Crystal  Space group  Method  Remark  Result  measured
BaCuTeO6  P312, #149  DFT (r2SCAN)  -  vibrational entropy (50 K) 18.0 J/(mol K); vibrational entropy (100 K) 54.9 J/(mol K); vibrational entropy (200 K) 126.9 J/(mol K); vibrational entropy (298 K) 188.1 J/(mol K); vibrational entropy (600 K) 323.1 J/(mol K); vibrational entropy (1000 K) 432.0 J/(mol K)  -
Ba2MgP2  Cmc21, #36  r²SCAN+rVV10  -  isochoric heat capacity (50 K) 40.5 J/(mol K); isochoric heat capacity (100 K) 80.0 J/(mol K); isochoric heat capacity (200 K) 109.5 J/(mol K); isochoric heat capacity (298 K) 117.5 J/(mol K); isochoric heat capacity (600 K) 123.0 J/(mol K); isochoric heat capacity (1000 K) 124.0 J/(mol K)  -
AuGe3Te4  Amm2  r²SCAN+rVV10  -  energy above hull 67 meV/atom; cohesive energy 3.26 eV/atom; states at Fermi level 0.32 per eV per atom; unenhanced Sommerfeld coefficient 6.08 mJ/(mol K²); density 7.66 g/cm³; formation energy with spin-orbit coupling 0.006 eV/atom  -
MgPt4Zn2Ge  P4/mmm, #123  DFT (r2SCAN)  -  energy above hull 80 meV/atom; cohesive energy 4.50 eV/atom; states at Fermi level 0.24 per eV per atom; unenhanced Sommerfeld coefficient 4.48 mJ/(mol K²); density 14.22 g/cm³; formation energy with spin-orbit coupling -0.557 eV/atom  -
BaRuN3  Cmcm  DFT (r2SCAN)  -  energy above hull 61 meV/atom; cohesive energy 4.89 eV/atom; states at Fermi level 0.30 per eV per atom; unenhanced Sommerfeld coefficient 3.60 mJ/(mol K²); density 5.82 g/cm³  -
Th6Mn23  Fm-3m, #225  DFT (r2SCAN)  -  energy above hull 0.0 meV/atom; cohesive energy 3.83 eV/atom; states at Fermi level 0.55 per eV per atom; unenhanced Sommerfeld coefficient 38.0 mJ/(mol K²); density 8.30 g/cm³; formation energy with spin-orbit coupling -0.047 eV/atom  -
InIrO4  P21/c, #14  DFT (r2SCAN)  -  energy above hull 24 meV/atom; cohesive energy 4.70 eV/atom; states at Fermi level 0.16 per eV per atom; unenhanced Sommerfeld coefficient 2.28 mJ/(mol K²); density 8.74 g/cm³; formation energy with spin-orbit coupling -1.242 eV/atom  -
SrBi3  Pm-3m  r²SCAN+rVV10  -  isochoric heat capacity (50 K) 75.2 J/(mol K); isochoric heat capacity (100 K) 92.0 J/(mol K); isochoric heat capacity (200 K) 97.6 J/(mol K); isochoric heat capacity (298 K) 98.8 J/(mol K); isochoric heat capacity (600 K) 99.6 J/(mol K); isochoric heat capacity (1000 K) 99.6 J/(mol K)  -
AlPS4  P-42c, #112  r²SCAN+rVV10  -  isochoric heat capacity (50 K) 33.6 J/(mol K); isochoric heat capacity (100 K) 63.0 J/(mol K); isochoric heat capacity (200 K) 102.6 J/(mol K); isochoric heat capacity (298 K) 123.0 J/(mol K); isochoric heat capacity (600 K) 141.6 J/(mol K); isochoric heat capacity (1000 K) 146.4 J/(mol K)  -
VPt9Zn2  P4/mmm, #123  DFT (r2SCAN)  -  energy above hull 0.0 meV/atom; cohesive energy 5.35 eV/atom; states at Fermi level 0.79 per eV per atom; unenhanced Sommerfeld coefficient 22.4 mJ/(mol K²); density 18.22 g/cm³; formation energy with spin-orbit coupling -0.431 eV/atom  -
Sr2Ir12Si7  P-6, #174  DFT (r2SCAN)  -  energy above hull 0.0 meV/atom; cohesive energy 6.53 eV/atom; states at Fermi level 0.37 per eV per atom; unenhanced Sommerfeld coefficient 18.3 mJ/(mol K²); density 13.91 g/cm³; formation energy with spin-orbit coupling -0.709 eV/atom  -
ScBi3V2O9  C2/m  PBEsol+DMFT  -  electronic heat capacity coefficient γ 59.15 mJ/(mol K²)  -
arsenopyrite-type RhP2  P21/c, #14  DFT (r2SCAN)  -  vibrational entropy (50 K) 1.8 J/(mol K); vibrational entropy (100 K) 10.5 J/(mol K); vibrational entropy (200 K) 36.3 J/(mol K); vibrational entropy (298 K) 59.1 J/(mol K); vibrational entropy (600 K) 106.2 J/(mol K); vibrational entropy (1000 K) 143.4 J/(mol K)  -
amorphous SiO2-La2O3-SrO (molar ratio 67.9:21.2:10.9)  -  r²SCAN+rVV10  a learned potential made the glass  vibrational entropy at 300 K 2.30 k_B per atom; zero-point energy 82.7 meV/atom  -
CoB  Cmcm  PET-OMAD-S (machine-learned potential)  -  lowest optical phonon at the zone centre (negative if imaginary) 223.1 cm⁻¹; mean linear thermal expansion coefficient at 300 K 7.591 10⁻⁶/K; mean Grüneisen parameter at 300 K 1.778; heat capacity at constant pressure at 300 K 36.12 J/(mol K); entropy at 298.15 K 30.76 J/(mol K)  CoB (B27, Pnma): heat capacity 34.6 J/(mol K) (298 K), standard entropy 30.5 J/(mol K) (298 K)
Fr2LiBiBr6  Fm-3m, #225  r²SCAN+rVV10  -  isochoric heat capacity (50 K) 163 J/(mol K); isochoric heat capacity (100 K) 215 J/(mol K); isochoric heat capacity (200 K) 239 J/(mol K); isochoric heat capacity (298 K) 245 J/(mol K); isochoric heat capacity (600 K) 248 J/(mol K); isochoric heat capacity (1000 K) 249 J/(mol K)  -
BaInAs  P4/nmm, #129  r²SCAN+rVV10  -  energy above hull 135 meV/atom; cohesive energy 3.53 eV/atom; states at Fermi level 0.24 per eV per atom; unenhanced Sommerfeld coefficient 1.68 mJ/(mol K²); density 5.25 g/cm³  -
ZnMnTiS4  Imma, #74  DFT (r2SCAN)  -  energy above hull 54 meV/atom; cohesive energy 4.22 eV/atom; states at Fermi level 0.28 per eV per atom; unenhanced Sommerfeld coefficient 4.69 mJ/(mol K²); density 3.72 g/cm³  -
V2AlC MAX phase  P63/mmc, #194  PBEsol+DMFT  -  electronic heat capacity coefficient γ 7.344 mJ/(mol K²)  Sommerfeld coefficient 9.08 mJ/(mol K²) (MAX phase, low-temperature heat capacity)
Na2CrV2Se6  C2/m, #12  DFT (r2SCAN)  -  energy above hull 28 meV/atom; cohesive energy 3.78 eV/atom; states at Fermi level 0.28 per eV per atom; unenhanced Sommerfeld coefficient 7.2 mJ/(mol K²); density 4.63 g/cm³  -
La2Ni3PtSi4  P-4m2, #115  DFT (r2SCAN)  -  energy above hull 14 meV/atom; cohesive energy 5.50 eV/atom; states at Fermi level 0.59 per eV per atom; unenhanced Sommerfeld coefficient 13.9 mJ/(mol K²); density 7.64 g/cm³; formation energy with spin-orbit coupling -0.878 eV/atom  -
RhHfTe4  P2/m, #10  r²SCAN+rVV10  -  energy above hull 103 meV/atom; cohesive energy 4.38 eV/atom; states at Fermi level 0.41 per eV per atom; unenhanced Sommerfeld coefficient 5.76 mJ/(mol K²); density 7.81 g/cm³; formation energy with spin-orbit coupling -0.629 eV/atom  -
Ru2ZnSn  Fm-3m  DFT (r2SCAN)  -  energy above hull 74 meV/atom; cohesive energy 4.39 eV/atom; states at Fermi level 0.86 per eV per atom; unenhanced Sommerfeld coefficient 8.08 mJ/(mol K²); density 10.75 g/cm³; formation energy with spin-orbit coupling -0.054 eV/atom  -
amorphous Zr89Ta11 oxide  -  r²SCAN+rVV10  a learned potential made the glass  vibrational entropy at 300 K 2.26 k_B per atom; zero-point energy 68.9 meV/atom  -
MoNi3Zn2  P4/mmm  DFT (r2SCAN)  -  energy above hull 17 meV/atom; cohesive energy 3.92 eV/atom; states at Fermi level 0.54 per eV per atom; unenhanced Sommerfeld coefficient 7.68 mJ/(mol K²); density 9.29 g/cm³  -
Ti4CSb2  I4/mmm, #139  DFT (r2SCAN)  -  energy above hull 54 meV/atom; cohesive energy 5.16 eV/atom; states at Fermi level 0.77 per eV per atom; unenhanced Sommerfeld coefficient 12.67 mJ/(mol K²); density 6.03 g/cm³; formation energy with spin-orbit coupling -0.664 eV/atom  -
BaGeAs2  I-42d, #122  r²SCAN+rVV10, harmonic, at constant volume  -  harmonic heat capacity at 298 K by r2SCAN 95.2 J/(mol K)  -
amorphous HfO1.11N0.6  -  r²SCAN+rVV10  a learned potential made the glass  vibrational entropy at 300 K 2.50 k_B per atom; zero-point energy 67.3 meV/atom  -
PtPdCo4  F-43m  PBEsol+DMFT  -  electronic heat capacity coefficient γ 174.60 mJ/(mol K²)  -
amorphous SiO2-TiO2-Nb2O5 (molar ratio 43.8:37.9:18.3)  -  r²SCAN+rVV10  a learned potential made the glass  vibrational entropy at 300 K 2.06 k_B per atom; zero-point energy 84.3 meV/atom  -
Rh2PdSn4  C2/m, #12  DFT (r2SCAN)  -  energy above hull 59 meV/atom; cohesive energy 4.41 eV/atom; states at Fermi level 0.32 per eV per atom; unenhanced Sommerfeld coefficient 5.32 mJ/(mol K²); density 9.17 g/cm³; formation energy with spin-orbit coupling -0.403 eV/atom  -
Pd6AlBi  P4/mmm, #123  DFT (r2SCAN)  -  energy above hull 4 meV/atom; cohesive energy 4.25 eV/atom; states at Fermi level 0.23 per eV per atom; unenhanced Sommerfeld coefficient 4.24 mJ/(mol K²); density 11.47 g/cm³; formation energy with spin-orbit coupling -0.413 eV/atom  -